Computed values

1. Pd (Fm-3m): AM05 unit cell volume (4 atoms) 57.90 Å³
2. ZnAu3 (I4/mmm, tetragonal): vdW-DF3-opt2 unit cell volume (8 atoms) 133.5 Å³
3. As2I2F11 (C2): r²SCAN+D3(BJ) unit cell volume 477.7 Å³, number of atoms in the cell 30
4. SnMgSe2 (P3m1, trigonal): DFT (PBEsol) unit cell volume 109.1 Å³, number of formula units Z 1
5. GdSF (P4/nmm, tetragonal): MACE-MPA-0 (machine-learned potential) unit cell volume (6 atoms) 103.4 Å³
6. V2O5 (C2/m, monoclinic): r²SCAN+rVV10 unit cell volume (28 atoms) 363.2 Å³
7. Ba2CrO5 (I4mm): DFT (r2SCAN) unit cell volume (16 atoms) 266.2 Å³
8. LaRbI2Br2 (R-3m, rhombohedral): DFT (r2SCAN) unit cell volume (hexagonal axes, 18 atoms) 762.8 Å³